First-principles data

Within r²SCAN+rVV10, In2 Se1 in P6_3/mmc is found to have an interband ε2 (0.5 eV) of 5.1, an interband ε2 (0.75 eV) of 4.4, an interband ε2 (1 eV) of 4.2, an interband ε2 (1.25 eV) of 15, an interband ε2 (1.5 eV) of 26 and an interband ε2 (2 eV) of 27. Within r²SCAN+rVV10, Ba1 Ca1 N1 in P3m1 is found to have an interband ε2 (3 eV) of 6.8 and an interband ε2 (5 eV) of 2.8. Within DFT-r2SCAN, Nb2 Pd1 Ru1 in P4/mmm is found to have an interband ε2 (3 eV) of 19 and an interband ε2 (5 eV) of 13. Ca3 In2 Zn2 in Cmmm was studied in DFT-r2SCAN, where its interband ε2 (0.5 eV) equals 58, its interband ε2 (0.75 eV) equals 29, its interband ε2 (1 eV) equals 22, its interband ε2 (1.25 eV) equals 20, its interband ε2 (1.5 eV) equals 17 and its interband ε2 (2 eV) equals 9.0. Au4 Ti1 Zn1 in C2/m was studied in DFT-r2SCAN, where its interband ε2 (3 eV) equals 20 and its interband ε2 (5 eV) equals 8.0. Sc3Ni2Si4 in C2/m was studied in DFT-r2SCAN, where its interband ε2 (0.5 eV) equals 54, its interband ε2 (0.75 eV) equals 32, its interband ε2 (1 eV) equals 25, its interband ε2 (1.25 eV) equals 23, its interband ε2 (1.5 eV) equals 20 and its interband ε2 (2 eV) equals 18. Sc3RuPt2Ga3 in P-62m was studied in DFT-r2SCAN, where its interband ε2 (0.5 eV) equals 57, its interband ε2 (0.75 eV) equals 46, its interband ε2 (1 eV) equals 34, its interband ε2 (1.25 eV) equals 25, its interband ε2 (1.5 eV) equals 16 and its interband ε2 (2 eV) equals 14. Ca2 Ni1 Pd1 Sn4 in Amm2 was studied in DFT-r2SCAN, where its interband ε2 (3 eV) equals 14 and its interband ε2 (5 eV) equals 6.9.